crystal & symmetry & theory & result \\
\hline
iridarsenite (IrAs2) & P21/c & DFT (r2SCAN) & cell volume (Z = 4) 212.1 Å³; volume per atom 17.68 Å³ \\
CuRh2Np & P4/mmm & DFT (r2SCAN) & cell volume V (Z = 1) 63.64 Å³ \\
CoAl3O4F4 & Pmm2 & r²SCAN+U+rVV10 & volume of the unit cell 117.0 Å³; number of formula units Z 1 \\
PtHfGe & P63mc & DFT (r2SCAN) & unit cell volume 106.2 Å³; number of formula units Z 2 \\
Ni4Dy3Gd & Pm & DFT (r2SCAN) & cell volume V (8 atoms) 157.9 Å³ \\
AlMo2SiGe2 & Amm2 & DFT (r2SCAN) & volume of the unit cell 174.8 Å³; number of formula units Z 2 \\
Mg3HgS2Te2 & R3m & DFT-PBEsol & volume of the conventional unit cell (hexagonal axes) 671.9 Å³; number of formula units Z 3; volume per atom 28.00 Å³ \\
Pt3Pd3Ag3CdIn2 & Cmm2 & hybrid DFT (HSE06) & unit cell volume (Z = 2) 402.0 Å³; volume per atom 16.75 Å³ \\